{"formula": "monoclinic PdNb2S6", "sg": "C2/m", "xc": "DFT (LDA)", "cell volume (18 atoms) [Å³]": 325.1, "volume per atom [Å³]": 18.06}
{"formula": "cubic MgCl2", "sg": "Pa-3", "xc": "DFT-r2SCAN", "volume of the unit cell [Å³]": 242.3, "number of atoms in the cell": 12}